Computed values

| Crystal | Space group | System | Method | Remark | Result |
|---|---|---|---|---|---|
| Ga3AlO6 | P-1 | interstitial O | DFT-HSE06 | - | ε(1+/0) − E_v 1.19 eV; donor ionization energy (1+/0) 3.44 eV; ε(0/2-) − E_v 3.28 eV; E_c − ε(0/2-) 1.35 eV |
| 3C-SiC | - | (Vac_C + Vac_Si) complex | DFT-HSE06 | shallow levels aren't counted | q_max (most positive stable charge) 1 e; min. stable charge state -1 e |
| Ti3Au2Al3 | Pmmm | - | DFT-r2SCAN | - | average volume of titanium atoms by Bader partitioning 11.6 Å3; average volume of gold atoms by Bader partitioning 27.4 Å3; average volume of aluminum atoms by Bader partitioning 13.0 Å3 |
| WGeO4 | P4/mmm | at 12 GPa | WC | - | average DOS within approximately ±0.2 eV of the Fermi level 0.503 states/eV per atom |